formula & space group & method & remark & result \\
\hline
manganese sulfide & I$\bar{4}$m2 & SCAN & - & unit cell volume 84.03 Å³; number of formula units Z 2; volume per atom 21.01 Å³ \\
Mg$_2$In$_3$AlO$_8$ & R$\bar{3}$m & DFT-PBEsol & - & unit cell volume (hexagonal axes) 503.9 Å³; number of formula units Z 3; volume per atom 12.00 Å³ \\
SiH$_3$I & Pmn2$_1$ & DFT (LDA) & - & unit cell volume (10 atoms) 162.3 Å³ \\
HfCoIrIn & F$\bar{4}$3m & DFT-r2SCAN & - & unit cell volume 260.6 Å³; number of formula units Z 4 \\
zinc-blende aluminum nitride & - & MACE-MPA-0 (machine-learned potential) & - & unit cell volume 85.68 Å³; number of atoms in the cell 8 \\
Zn2PN3 & Cmc21 & PBE+D3 & - & unit cell volume 251.5 Å³; number of formula units Z 4; volume per atom 10.48 Å³ \\
GeMoAs$_2$F$_4$ & Amm2 & PBE+D3(BJ) & doubtful & unit cell volume 325.2 Å³; number of formula units Z 2; volume per atom 20.32 Å³ \\
Y$_6$CoInSi & Immm & DFT-r2SCAN & - & unit cell volume (36 atoms) 947.2 Å³ \\